| Crystal | Symmetry | Functional | Result |
|---|---|---|---|
| Ga1 Zr2 | No. 140 | HSE06 | cell volume 243.9 Å³; number of formula units Z 4; volume per atom 20.32 Å³ |
| Ag1 Pd1 Zr1 | No. 107 | WC | cell volume 105.4 Å³; number of formula units Z 2 |
| Ba2 Co1 Mn1 O6 | No. 36 | r²SCAN+U | cell volume (40 atoms) 505.2 Å³ |
| Zn3N2 | Ia-3 | r²SCANh | cell volume 912.8 Å³; number of formula units Z 16 |
| Ga1 Sc1 Se5 Sr2 | No. 36 | HSE06 | cell volume (36 atoms) 940.3 Å³ |
| Fe1 Ge1 Pr1 Si1 | No. 38 | PBEsol | cell volume (16 atoms) 273.0 Å³ |
| ordered Ge0.5Si0.5O2 | No. 65 | PET-MAD-S 1.6 (machine-learned potential) | cell volume (12 atoms) 102.5 Å³; volume per atom 8.538 Å³ |
| La1 Pt1 Si2 | No. 63 | r²SCAN | cell volume (16 atoms) 315.0 Å³ |